{"formula": "N2Re5Ru", "sg": "P2/m, #10", "xc": "r²SCAN", "unit cell volume (32 atoms) [Å³]": 387.2}
{"formula": "CuO6V2", "sg": "P-1, #2", "xc": "r²SCAN", "unit cell volume (9 atoms) [Å³]": 110.5}
{"formula": "Ge3Si5Sn4", "sg": "Cm, #8", "xc": "revPBE", "unit cell volume (24 atoms) [Å³]": 704.1, "volume per atom [Å³]": 29.34}
{"formula": "AsIn4N2Sb", "sg": "P-4m2, #115", "xc": "r²SCAN", "unit cell volume [Å³]": 181.3, "number of formula units Z": 1}
{"formula": "NiPV6", "sg": "P-3, #147", "xc": "PET-OMat-S (machine-learned potential)", "unit cell volume [Å³]": 301.2, "number of atoms in the cell": 24, "volume per atom [Å³]": 12.55}
{"formula": "Cu4As", "sg": "I4/m", "xc": "MACE-MPA-0 (machine-learned potential)", "unit cell volume [Å³]": 129.4, "number of atoms in the cell": 10, "volume per atom [Å³]": 12.94}
{"formula": "Ga6S2Se2Te5", "sg": "C2/m", "xc": "r²SCAN+D3(BJ)", "unit cell volume (30 atoms) [Å³]": 779.4}
{"formula": "Ga2STe2", "sg": "I41md, #109", "xc": "LDA", "unit cell volume [Å³]": 653.0, "number of formula units Z": 4}
{"formula": "Ag4Al5", "sg": "P-1, #2", "xc": "PET-MAD-S 1.6 (machine-learned potential)", "unit cell volume [Å³]": 147.2, "number of atoms in the cell": 9}
{"formula": "Sn15VTe16", "sg": "Im-3m", "xc": "r²SCAN+rVV10", "unit cell volume [Å³]": 1994, "number of formula units Z": 2}
{"formula": "Mo4Ni3Rh3", "sg": "P3m1, #156", "xc": "MACE-MPA-0 (machine-learned potential)", "unit cell volume (10 atoms) [Å³]": 140.1}
{"formula": "GaIn3P4", "sg": "P-43m, #215", "xc": "BEEF-vdW", "unit cell volume [Å³]": 201.6, "number of formula units Z": 1, "volume per atom [Å³]": 25.20}
{"formula": "K3Mg4Se4Br3", "sg": "Cmc21", "xc": "r²SCANh", "unit cell volume (Z = 4) [Å³]": 1725}
{"formula": "K2O3Te", "sg": "Cc, #9", "xc": "MACE-MPA-0 (machine-learned potential)", "unit cell volume [Å³]": 499.5, "number of atoms in the cell": 24}
{"formula": "Sc2Se3", "sg": "Fddd", "xc": "PET-OMAD-S (machine-learned potential)", "unit cell volume (80 atoms) [Å³]": 1857, "volume per atom [Å³]": 23.22}
{"formula": "Mg3Zn2", "sg": "Immm", "xc": "PET-OMat-S (machine-learned potential)", "unit cell volume [Å³]": 196.1, "number of formula units Z": 2, "volume per atom [Å³]": 19.61}
{"formula": "Cu2NiO4Sn", "sg": "P2/m, #10", "xc": "r²SCAN", "unit cell volume [Å³]": 96.96, "number of formula units Z": 1}
{"formula": "CuLiO2", "sg": "C2/m, #12", "xc": "PET-OMAD-S+D3(BJ) (machine-learned potential)", "unit cell volume [Å³]": 70.60, "number of atoms in the cell": 8}
{"formula": "CdCo2Fe", "sg": "P4/mmm, #123", "xc": "PBEsol", "unit cell volume (4 atoms) [Å³]": 50.84}
{"formula": "Co3Ge4RuY2", "sg": "P-4m2, #115", "xc": "r²SCAN", "unit cell volume [Å³]": 162.0, "number of formula units Z": 1}
{"formula": "NiPd8V2", "sg": "C2/m, #12", "xc": "r²SCAN", "unit cell volume [Å³]": 316.1, "number of atoms in the cell": 22}
{"formula": "As4CdGa2Sn", "sg": "I-42m, #121", "xc": "MACE-MPA-0 (machine-learned potential)", "unit cell volume [Å³]": 424.4, "number of formula units Z": 2}
{"formula": "CuN2NaSn", "sg": "P-4m2, #115", "xc": "PBEsol", "unit cell volume [Å³]": 77.32, "number of formula units Z": 1}
{"formula": "tetradymite-type Sb2SeTe2", "sg": "R-3m", "xc": "MACE-MPA-0+D3(BJ) (machine-learned potential)", "unit cell volume (hexagonal axes, Z = 3) [Å³]": 447.3}
{"formula": "PtNiSi2", "sg": "Pmc21", "xc": "PBEsol", "unit cell volume [Å³]": 106.6, "number of formula units Z": 2, "volume per atom [Å³]": 13.32}
{"formula": "Ga2NP", "sg": "R3m", "xc": "PBEsol", "unit cell volume (hexagonal axes) [Å³]": 186.6, "number of atoms in the cell": 12}
{"formula": "In2Ga2As3Sb", "sg": "Cm", "xc": "SevenNet-l3i5 (machine-learned potential)", "unit cell volume [Å³]": 450.3, "number of formula units Z": 2, "volume per atom [Å³]": 28.14}
{"formula": "Br2CaSr", "sg": "R-3m, #166", "xc": "BLYP", "remark": "doubtful: it relaxed to a cell whose proportions differ from the given one's by over 8%", "unit cell volume (hexagonal axes) [Å³]": 500.9, "number of atoms in the cell": 12}
{"formula": "MoN2W", "sg": "P-6m2, #187", "xc": "PBEsol", "unit cell volume [Å³]": 157.8, "number of formula units Z": 4}
{"formula": "CoPd5", "sg": "Cmmm, #65", "xc": "r²SCAN", "unit cell volume (12 atoms) [Å³]": 173.8}
{"formula": "RuTi2Zr", "sg": "P4mm, #99", "xc": "HSE06", "unit cell volume (4 atoms) [Å³]": 68.64}
{"formula": "normal spinel Ga2MgO4", "xc": "MACE-MPA-0 (machine-learned potential)", "unit cell volume [Å³]": 602.0, "number of formula units Z": 8}